{"formula": "Bi4Rh", "sg": "Ia-3d", "xc": "r²SCAN+DMFT at 600 K with a fixed double counting, paramagnetic", "DMFT gap in the paramagnetic phase [eV]": 0.0, "m*/m_band (DMFT)": 1.02, "DMFT electronic specific heat coefficient per formula unit [mJ/(mol K²)]": 3.0, "maximum root-mean-square z component of the instantaneous local moment in DMFT [Bohr magnetons]": 1.16, "largest long-lived local moment along one axis in paramagnetic DMFT [Bohr magnetons]": 0.03, "experimental value": "Bi4Rh (hexagonal): band gap 0 eV (a metal, no gap)"}
{"formula": "Ni4Pd", "sg": "R-3m", "case": "double counting: fixed, bands: pbesol, kelvin: 600", "xc": "PBEsol+DMFT at 600 K with a fixed double counting, paramagnetic", "DMFT gap in the paramagnetic phase [eV]": 0.0, "m*/m_band (DMFT)": 2.16, "DMFT electronic specific heat coefficient per formula unit [mJ/(mol K²)]": 102.4, "largest long-lived local moment along one axis in paramagnetic DMFT [Bohr magnetons]": 0.39, "maximum root-mean-square z component of the instantaneous local moment in DMFT [Bohr magnetons]": 1.05}
{"formula": "Co2PdPtGe2", "sg": "P21/m", "xc": "r²SCAN+DMFT at 600 K with a fixed double counting, paramagnetic", "DMFT gap in the paramagnetic phase [eV]": 0.0, "m*/m_band (DMFT)": 1.46, "DMFT electronic specific heat coefficient per formula unit [mJ/(mol K²)]": 16.0, "maximum root-mean-square z component of the instantaneous local moment in DMFT [Bohr magnetons]": 1.39, "largest long-lived local moment along one axis in paramagnetic DMFT [Bohr magnetons]": 0.31}
{"formula": "Co3Fe4Ni", "sg": "P4/mmm", "xc": "PBEsol+DMFT at 600 K with a fixed double counting, paramagnetic", "DMFT gap in the paramagnetic phase [eV]": 0.0, "maximum root-mean-square z component of the instantaneous local moment in DMFT [Bohr magnetons]": 2.67, "largest long-lived local moment along one axis in paramagnetic DMFT [Bohr magnetons]": 2.40}